First-principles data

formula & symmetry & theory & result \\
\hline
ScFeSi & Pnma & PBEsol & unit cell volume (12 atoms) 170.5 Å³ \\
Hf2CS MAX phase & P63/mmc & MACE-MPA-0 (machine-learned potential) & unit cell volume 119.0 Å³; number of atoms in the cell 8 \\